Simulation summary

ordered Sc0.25In0.25Al0.5N in R-3m, No. 166, (0001) biaxial strain, ε = -1.2% by PET-OMAD-S (machine-learned potential) => strain energy 5.017 meV per atom, average of the two in-plane principal stresses (tension taken as positive) -6.721 GPa
Cu2CdHfSe2Te2 in Fmm2, +1% biaxial strain in the (001) plane by LDA => strain energy 0.895 meV per atom, average of the two in-plane principal stresses (tension taken as positive) 0.586 GPa
ZrSnSSe3, isolated sheet, in-plane uniaxial ε = -1%, ⊥ shortest lattice translation by r2SCAN => strain energy 0.408 meV per atom, uniaxial stress (tension positive) -0.341 N/m
ordered Si0.5Ge0.5 in P-3m1, No. 164, (0001) biaxial strain, ε = -0.75% by PET-OMat-S (machine-learned potential) => strain energy 1.437 meV per atom, average of the two in-plane principal stresses (tension taken as positive) -1.412 GPa
SrAuGe2 in Cmcm, No. 63, (001) biaxial strain, ε = +2% by MACE-MPA-0 (machine-learned potential) => strain energy 4.072 meV per atom, average of the two in-plane principal stresses (tension taken as positive) 1.343 GPa
MgSc2GeN4 in I-42m, -1.5% uniaxial strain along [100], other dimensions held by MACE-MPA-0 (machine-learned potential) => strain energy 1.702 meV per atom, axial stress under uniaxial loading (tensile positive) -2.697 GPa
FeSi in Pm-3m, +1% biaxial strain in the (111) plane by r²SCAN+rVV10 => strain energy 2.561 meV per atom, average of the two in-plane principal stresses (tension taken as positive) 4.074 GPa
Pb3ZrTiRuO9 in Amm2, -1.2% biaxial strain in the (100) plane by MACE-MPA-0 (machine-learned potential) => strain energy 2.232 meV per atom, average of the two in-plane principal stresses (tension taken as positive) -2.267 GPa
MnCoZn4 in P4/mmm, No. 123, uniaxially strained by -3% along [100] by PET-OMat-S (machine-learned potential) => strain energy 3.269 meV per atom, axial stress under uniaxial loading (tensile positive) -2.848 GPa
KBiO2 in C2/c, No. 15, +3% biaxial strain in (010), no Poisson relaxation by LDA (remark: doubtful: it relaxed to a cell whose proportions differ from the given one's by over 8%) => strain energy 13.42 meV per atom, average of the two in-plane principal stresses (tension taken as positive) 3.865 GPa
SmNi2P2 in Fmmm, +3% biaxial strain in the (001) plane, other dimensions held by SevenNet-l3i5 (machine-learned potential) => strain energy 23.42 meV per atom, average of the two in-plane principal stresses (tension taken as positive) 7.962 GPa
Co4Ag3 in R-3m, No. 166, uniaxially strained by -0.75% along [11-20] by PET-OMat-S (machine-learned potential) => strain energy 0.375 meV per atom, axial stress under uniaxial loading (tensile positive) -1.199 GPa
Pb2CrWO6 in Fm-3m, No. 225, uniaxially strained by -1.6% along [110] by CHGNet 0.3.0 (machine-learned potential) => strain energy 1.057 meV per atom, axial stress under uniaxial loading (tensile positive) -1.682 GPa
Al3P2Sb in I-4m2, +2% uniaxial strain along [001] by PBEsol => strain energy 1.960 meV per atom, axial stress under uniaxial loading (tensile positive) 1.419 GPa
Hg2PoTe in P4/mmm, No. 123, uniaxially strained by +2% along [110] by PET-MAD-S 1.6 (machine-learned potential) => strain energy 1.470 meV per atom, axial stress under uniaxial loading (tensile positive) 0.713 GPa
La2NiZn in Amm2, +3% biaxial strain in the (001) plane, other dimensions held by PET-OMat-S (machine-learned potential) => strain energy 12.51 meV per atom, average of the two in-plane principal stresses (tension taken as positive) 2.521 GPa
PbGe4O9 in C2, +2.4% uniaxial strain along [100] by r2SCAN => strain energy 2.745 meV per atom, axial stress under uniaxial loading (tensile positive) 3.059 GPa
Fe5Al3 in Im-3m, No. 229, +2% biaxial strain in (001), no Poisson relaxation by LDA => strain energy 13.00 meV per atom, average of the two in-plane principal stresses (tension taken as positive) 9.072 GPa
NaAgF2 in P21/m, +1% uniaxial strain along [100] by r2SCAN => strain energy 0.264 meV per atom, axial stress under uniaxial loading (tensile positive) 0.621 GPa
C4HN5 in P21/c, No. 14, +2.4% biaxial strain in (010), no Poisson relaxation by rVV10 => strain energy 2.095 meV per atom, average of the two in-plane principal stresses (tension taken as positive) 1.015 GPa
Zr4Co3NiSi4 in I-42m, No. 121, (001) biaxial strain, ε = +1.5% by SevenNet-0 (machine-learned potential) => strain energy 5.634 meV per atom, average of the two in-plane principal stresses (tension taken as positive) 3.610 GPa
tetradymite (Bi2Te2S) in R-3m, +3.38% shear strain between [1-100] and [0001] by r²SCAN+rVV10 => strain energy 1.554 meV per atom, shear component of the stress tensor 0.419 GPa
Ga7N3As3Sb in Imm2, No. 44, uniaxially strained by +2% along [100] by PBEsol (remark: doubtful) => strain energy 1.377 meV per atom
Al4N3P in Pm, No. 6, (001) biaxial strain, ε = +3% by TPSS => strain energy 19.57 meV per atom, average of the two in-plane principal stresses (tension taken as positive) 8.140 GPa
LaPdGe2Si in I4mm, No. 107, +2% biaxial strain in (100), no Poisson relaxation by MACE-MPA-0 (machine-learned potential) => strain energy 9.738 meV per atom, average of the two in-plane principal stresses (tension taken as positive) 3.697 GPa
CsCo2P2 in I4/mmm, No. 139, +1.6% [001] uniaxial strain, lateral dimensions fixed by PET-OMat-S (machine-learned potential) => strain energy 0.978 meV per atom, axial stress under uniaxial loading (tensile positive) 0.941 GPa
ordered W0.5Mo0.5IrCo2 in Amm2, No. 38, (001) biaxial strain, ε = -1% by MACE-MPA-0 (machine-learned potential) => strain energy 4.759 meV per atom, average of the two in-plane principal stresses (tension taken as positive) -6.083 GPa
Eu2H3Cl in P-3m1, No. 164, (0001) biaxial strain, ε = +2.4% by HSE06 (remark: doubtful: the result may have an error that comes from the set-up or the analysis) => strain energy 3.469 meV per atom
SrSn4Se5 in Immm, No. 71, -3% [010] uniaxial strain, lateral dimensions fixed by PBEsol => strain energy 11.86 meV per atom, axial stress under uniaxial loading (tensile positive) -4.891 GPa
In4P3Sb in Amm2, -0.75% biaxial strain in the (100) plane by r²SCAN+D4 => strain energy 1.106 meV per atom, average of the two in-plane principal stresses (tension taken as positive) -0.888 GPa
Fe2Ni in P-3m1, -2% biaxial strain in the (11-20) plane by PET-OMat-S (machine-learned potential) => strain energy 9.628 meV per atom, average of the two in-plane principal stresses (tension taken as positive) -7.082 GPa
RuZn7 in Fm-3m, No. 225, uniaxially strained by +1% along [001] by PBEsol (remark: doubtful) => strain energy 0.497 meV per atom